## Sc4PSb3 (Cmmm)
PET-OMat-S (machine-learned potential) results
remark: without LO-TO splitting
highest phonon wavenumber at q = 0 (without LO–TO splitting): 264 cm⁻¹